| formula | symmetry | theory | result |
|---|---|---|---|
| Zn2Mg2Ba | Cmmm | PBEsol | unit-cell volume (10 atoms) 251.8 Å³; volume per atom 25.18 Å³ |
| AgKAsCl6 | C2 | r2SCAN+SOC | unit-cell volume (Z = 2) 527.2 Å³ |
| CaLi2SiO4 | Pmn21 | r2SCAN+rVV10 | unit-cell volume 168.8 Å³; number of atoms in the cell 16; volume per atom 10.55 Å³ |
| Bi2Au | P6/mmm | SevenNet-l3i5 (machine-learned potential) | unit-cell volume (3 atoms) 85.50 Å³; volume per atom 28.50 Å³ |
| GeSi7 | R3m | PET-OMat-S (machine-learned potential) | unit-cell volume (hexagonal axes, 24 atoms) 498.4 Å³; volume per atom 20.77 Å³ |
| W2SnSe6 | C2/m | LDA | unit-cell volume 391.4 Å³; number of formula units Z 2 |
| MnCoPtNi | Pmmm | PBEsol | unit-cell volume 47.45 Å³; number of atoms in the cell 4 |
| SnSe2 | R-3m | r2SCAN+rVV10 | unit-cell volume (hexagonal axes, Z = 3) 241.1 Å³; volume per atom 26.79 Å³ |
| AlInSe3 | R32 | PET-MAD-S 1.6 (machine-learned potential) | unit-cell volume (hexagonal axes, Z = 6) 693.1 Å³ |
| BeLi4P2 | R3m | HSE06 | unit-cell volume (hexagonal axes, Z = 3) 270.5 Å³; volume per atom 12.88 Å³ |
| Ba4PbO5 | I4 | PBEsol | unit-cell volume 406.5 Å³; number of atoms in the cell 20; volume per atom 20.32 Å³ |
| CsAlI4 | I-4 | r2SCAN+rVV10 | unit-cell volume 520.9 Å³; number of formula units Z 2; volume per atom 43.41 Å³ |
| PbSrN2 | I-42d | HSE06 | unit-cell volume 292.9 Å³; number of formula units Z 4 |
| Cd8Ag5Pd3 | Pm-3m | r2SCAN | unit-cell volume (Z = 1) 287.8 Å³ |
| SbI3Cl8 | P-1 | r2SCAN+D3(BJ)-ATM | unit-cell volume 384.1 Å³; number of atoms in the cell 12 |
| Ga2Ni9Cr | P4/mmm | r2SCAN | unit-cell volume 131.8 Å³; number of formula units Z 1 |
| Ni2RuCoZr2Si4 | C222 | PET-OMat-S (machine-learned potential) | unit-cell volume (Z = 2) 283.7 Å³; volume per atom 14.19 Å³ |
| In3Cd2RhCe | P-4m2 | PBEsol | unit-cell volume 158.3 Å³; number of formula units Z 1 |
| VTiN2 | R-3m | PBEsol | unit-cell volume (hexagonal axes, 24 atoms) 213.0 Å³ |
| AlCl2Br | C2/m | rev-vdW-DF2 | unit-cell volume (Z = 4) 474.9 Å³; volume per atom 29.68 Å³ |
| Sr5Ge2Bi2 | Cmce | r2SCAN+rVV10 | unit-cell volume 1247 Å³; number of atoms in the cell 36 |
| CaO | P42/mnm | r2SCAN | unit-cell volume (Z = 4) 146.5 Å³ |
| Cd2AsI | I-42d | optB88-vdW | unit-cell volume (16 atoms) 562.5 Å³ |
| Fe3Co3Mg2C2 | P-4m2 | MACE-MPA-0 (machine-learned potential) | unit-cell volume (Z = 1) 110.5 Å³; volume per atom 11.05 Å³ |